DFT results

Formula & Space group & Case & Method & Remark & Result \\
\hline
AgSCl$_{5}$ & Imma, orthorhombic & - & HSE06 & - & theoretical band gap 1.80 eV \\
SrPdIn & P-62m & - & PBEsol & without LO-TO splitting & highest zone-center phonon frequency 146 cm-1 \\
SrLa$_{2}$GeN$_{4}$ & Cmcm, orthorhombic & - & r2SCAN shifted to the HSE06 gap & - & theoretical onset above band gap 0.64 eV; onset of direct absorption at 10 per μm 2.80 eV; direct absorption at 589 nm 0.23 per μm; efficiency of an ideal solar cell 0.5 μm thick by direct absorption 12.9 % \\
K$_{2}$Ga$_{2}$As$_{2}$O$_{7}$ & P$\bar{3}$m1, trigonal & - & r2SCAN & - & energy above hull 0.0 meV/atom; cohesive energy 4.38 eV/atom; density 3.55 g/cm³ \\
CsLiZrF$_{6}$ & P312, trigonal & - & r2SCAN & - & lowest optical phonon at the zone centre (negative if imaginary) 47.95 cm⁻¹; mean electronic relative permittivity 1.991; long-wavelength refractive index (mean over directions) 1.411; birefringence (extraordinary less ordinary index) -0.002 \\
Cu$_{2}$AlBSe$_{4}$ & I$\bar{4}$, tetragonal & - & r2SCAN & - & electronic permittivity 7.82; ionic permittivity 1.65; refractive index 2.80; birefringence 0.016; reflectance below the gap 0.224; electronic polarisability 25.5 Å³ per formula unit \\
CaLa$_{2}$Bi$_{9}$ & P4/mmm, tetragonal & - & r2SCAN+rVV10 & - & unscreened plasma energy of free electrons 5.66 eV; least unscreened plasma energy over polarisations 5.19 eV; lowest plasmon 13.51 eV; plasmonic quality −ε1/ε2 at 633 nm 0.78; sunlight absorbed by an opaque piece 28 %; daylight through a 10 nm film 20 % \\
K3Ag3CdBr8 & R-3m & - & r2SCAN+rVV10 & - & nearest neighbours (Cd–Br) 2.81 Å; nearest neighbours (Ag–Br) 2.89 Å; nearest neighbours (K–Br) 3.21 Å \\
TlCoNbSe$_{3}$ & P2$_{1}$/m, monoclinic & - & r2SCAN & - & distance to the next valence band of its spin 0.00 eV \\
SnSe & Fmm2 & - & r2SCAN+rVV10 & - & field gradient Vzz (Sn) -12.6 ×10²¹ V/m²; field gradient's asymmetry (Sn) 0.15; field gradient Vzz (Se) -2.98 ×10²¹ V/m²; field gradient's asymmetry (Se) 0.58 \\
CdCl2-type nickel chloride & - & T/K = 300 & r2SCAN+U+rVV10 & - & median speed (heat carriers along the worst direction) 1.6 km/s; median lifetime (heat carriers along the worst direction) 23 ps \\
Ga$_{2}$GeO$_{5}$ & Cmcm, orthorhombic & Sb on the Ge site (SbGe) & DD-RSH-CAM & - & transition level above valence band (+1/-1) 5.70 eV; transition level below conduction band (+1/-1) 0.41 eV \\
(10$\bar{1}$2) UPdSb surface & P6$_{3}$/mmc, hexagonal & outermost layer PdSb, subsurface 2 U & r2SCAN & - & tensile surface stress averaged over directions 0.9 N/m \\
V5InC2 & Immm & (012) surface & r2SCAN & - & surface energy 2.24 J/m2 \\
Sc3Ru2Zn & P4/mmm & - & r2SCAN & - & electron phonon coupling lambda 0.35; three lowest branches share of lambda 43 %; superconducting temperature 0.00 K; superconducting temperature anisotropic 0.24 K; Sommerfeld coefficient with phonon enhancement 12 mJ/(K² mol of formula units); states of both spins at Fermi level 0.62 per eV per atom \\
Ba4Ir2O9 & P-3m1 & - & r2SCAN & - & formation energy -2.08 eV/atom \\
BaCdGa$_{3}$ & I$\bar{4}$m2, tetragonal & - & r2SCAN & - & volume 23.7 Å³/atom \\
CaNi$_{2}$GeAs & I4mm, tetragonal & - & r2SCAN & - & formation energy -0.66 eV/atom \\
Sc$_{4}$AsP$_{2}$ & Cmcm, orthorhombic & - & r2SCAN & - & mean Bader charge (Sc) 1.52 e; mean Bader charge (As) -1.95 e; mean Bader charge (P) -2.06 e \\
Mg$_{2}$Rh$_{4}$Zn$_{2}$B & I4/mmm, tetragonal & - & r2SCAN & - & field gradient Vzz (Mg) -1.01 ×10²¹ V/m²; field gradient's asymmetry (Mg) 0.00; quadrupole coupling size (Mg) 4.88 MHz; highest NQR line (Mg) 1.46 MHz; field gradient Vzz (Rh) 7.20 ×10²¹ V/m²; field gradient's asymmetry (Rh) 0.56 \\
(031) Ba$_{3}$Ag$_{3}$Cd$_{8}$ surface & Immm, orthorhombic & - & r2SCAN & perhaps lowered by a distortion & surface energy 0.61 J/m2 \\
CuMg$_{2}$(PO$_{4}$)$_{2}$ & P$\bar{1}$, triclinic & - & r2SCAN and HSE06 & - & electronic permittivity 2.75; ionic permittivity 3.34; refractive index 1.66; birefringence 0.110; reflectance below the gap 0.061; electronic polarisability 12.6 Å³ per formula unit \\
Ta$_{3}$Pt$_{5}$ & P4/mmm, tetragonal & - & r2SCAN & - & mean interband ε2 from 800 to 2500 nm 22 \\
Fe2P-type barium iodide & - & - & HSE06 & - & theoretical band gap 3.88 eV \\